First-principles data

## Ba2MgTe3O12 [R-3m, No. 166]
DFT (r2SCAN) results
size of the Mg NMR quadrupolar coupling C_Q: 2.66 MHz
highest NQR transition frequency for Mg: 0.797 MHz
zz component of the Te electric-field-gradient tensor in its principal axis system: -29.1 ×10²¹ V/m²
η_Q(Te): 0.09

## MgAl2I8 [C2/m, No. 12]
r2SCAN+rVV10 results
size of the Al NMR quadrupolar coupling C_Q: 3.64 MHz
highest NQR transition frequency for Al: 1.01 MHz

## LaBiS3 [P21/m]
r2SCAN+rVV10 results
size of the Bi NMR quadrupolar coupling C_Q: 130 MHz
highest NQR transition frequency for Bi: 21.6 MHz

## Mn2Ni3As [R-3m, No. 166]
DFT (r2SCAN) results
size of the Ni NMR quadrupolar coupling C_Q: 11.1 MHz
highest NQR transition frequency for Ni: 6.06 MHz
zz component of the As electric-field-gradient tensor in its principal axis system: -7.77 ×10²¹ V/m²
η_Q(As): 0.00
size of the As NMR quadrupolar coupling C_Q: 58.5 MHz
highest NQR transition frequency for As: 29.2 MHz

## CaCoIr [Imma, No. 74]
DFT (r2SCAN) results
size of the Co NMR quadrupolar coupling C_Q: 34.0 MHz
highest NQR transition frequency for Co: 6.98 MHz

## Sc2MoGa5 [I4mm, No. 107]
DFT (r2SCAN) results
size of the Mo NMR quadrupolar coupling C_Q: 2.72 MHz
highest NQR transition frequency for Mo: 0.815 MHz

## K2Ba2NpO6 [C2/m, No. 12]
r2SCAN+U results
size of the Ba NMR quadrupolar coupling C_Q: 97.1 MHz
highest NQR transition frequency for Ba: 50.3 MHz

## Na2Cu2ThSe4 [C2/m, No. 12]
DFT (r2SCAN) results
size of the Cu NMR quadrupolar coupling C_Q: 8.29 MHz
highest NQR transition frequency for Cu: 4.20 MHz
zz component of the Th electric-field-gradient tensor in its principal axis system: 7.91 ×10²¹ V/m²
η_Q(Th): 0.09
size of the Th NMR quadrupolar coupling C_Q: 595 MHz
highest NQR transition frequency for Th: 178 MHz

## ScZn2Al [Cmcm, No. 63]
DFT (r2SCAN) results
size of the Zn NMR quadrupolar coupling C_Q: 9.92 MHz
highest NQR transition frequency for Zn: 2.78 MHz
zz component of the Al electric-field-gradient tensor in its principal axis system: 2.20 ×10²¹ V/m²
η_Q(Al): 0.05
size of the Al NMR quadrupolar coupling C_Q: 7.79 MHz
highest NQR transition frequency for Al: 2.34 MHz

## ScTiPt2Cu2Al2 [P-4m2, No. 115]
DFT (r2SCAN) results
size of the Ti NMR quadrupolar coupling C_Q: 2.82 MHz
highest NQR transition frequency for Ti: 0.605 MHz
η_Q(Cu): 0.99
size of the Cu NMR quadrupolar coupling C_Q: 2.89 MHz
highest NQR transition frequency for Cu: 1.67 MHz

## SrPr2Sc2O7 [I4/mmm]
DFT (r2SCAN) results
size of the Sc NMR quadrupolar coupling C_Q: 17.5 MHz
highest NQR transition frequency for Sc: 3.74 MHz

## BiMgF6 [P-31c]
DFT (r2SCAN) results
size of the Mg NMR quadrupolar coupling C_Q: 1.74 MHz
highest NQR transition frequency for Mg: 0.521 MHz
zz component of the F electric-field-gradient tensor in its principal axis system: 12.8 ×10²¹ V/m²
η_Q(F): 0.16

## SrMgCo2F8 [P2/m, No. 10]
r2SCAN+U results
size of the Mg NMR quadrupolar coupling C_Q: 5.30 MHz
highest NQR transition frequency for Mg: 1.56 MHz
zz component of the Co electric-field-gradient tensor in its principal axis system: 7.90 ×10²¹ V/m²
η_Q(Co): 0.85
size of the Co NMR quadrupolar coupling C_Q: 80.2 MHz
highest NQR transition frequency for Co: 15.8 MHz

## KSO2Br [Pmmn]
r2SCAN+rVV10 results
size of the S NMR quadrupolar coupling C_Q: 29.3 MHz
highest NQR transition frequency for S: 15.3 MHz
zz component of the Br electric-field-gradient tensor in its principal axis system: 18.6 ×10²¹ V/m²
η_Q(Br): 0.37
size of the Br NMR quadrupolar coupling C_Q: 139 MHz
highest NQR transition frequency for Br: 70.8 MHz

## C12H9ClN2S [P-1, No. 2]
r2SCAN+rVV10 results
size of the Cl NMR quadrupolar coupling C_Q: 67.8 MHz
highest NQR transition frequency for Cl: 34.0 MHz

## Bi2ScO4F [P4/mmm, No. 123]
DFT (r2SCAN) results
size of the Sc NMR quadrupolar coupling C_Q: 1.54 MHz
highest NQR transition frequency for Sc: 0.331 MHz
zz component of the O electric-field-gradient tensor in its principal axis system: -5.06 ×10²¹ V/m²
η_Q(O): 0.70
size of the O NMR quadrupolar coupling C_Q: 3.13 MHz
highest NQR transition frequency for O: 0.870 MHz